Simulation summary

According to r2SCAN meta-GGA, orthorhombic Pt₃As₂ (#72) has a unit cell volume (Z = 4) of 337.8 Å³.
According to r2SCAN+rVV10, rhombohedral Ca3SiO5 (R3m) has a unit cell volume (hexagonal axes) of 1094 Å³ and a number of atoms in the cell of 81.
According to GGA-PBE, rhombohedral Li₃Si (#166) has a unit cell volume (hexagonal axes, 48 atoms) of 696.0 Å³ and a volume per atom of 14.50 Å³.
According to GFN1-xTB (tight binding), cubic ZrIr₇ (#225) has a unit cell volume (32 atoms) of 526.0 Å³ and a volume per atom of 16.44 Å³.
According to r2SCAN meta-GGA, tetragonal CaMnPb (#129) has a unit cell volume of 155.9 Å³ and a number of atoms in the cell of 6.
According to r2SCAN+rVV10, monoclinic K₃BAs₂ (#15) has a unit cell volume (Z = 4) of 727.2 Å³.
At the r2SCAN meta-GGA level, monoclinic Mg₂SnGeN₄ (#7) shows a unit cell volume of 205.1 Å³ and a number of formula units Z of 2.
At the GGA-PBEsol level, rhombohedral PtAu₃ (#166) shows a unit cell volume (hexagonal axes, Z = 3) of 197.4 Å³.
According to r2SCAN+rVV10, cubic Rb₂CaMgI₆ (#225) has a unit cell volume of 1668 Å³ and a number of formula units Z of 4.
At the PET-OMat-S (machine-learned potential) level, AuNi2Zn (I-4m2) shows a unit cell volume of 105.7 Å³ and a number of formula units Z of 2.
At the r2SCAN meta-GGA level, tetragonal Ba₄CuZn (#123) shows a unit cell volume (6 atoms) of 253.5 Å³ and a volume per atom of 42.24 Å³.
According to r2SCAN meta-GGA, Cu5TeS4 (P1) has a unit cell volume (30 atoms) of 549.3 Å³.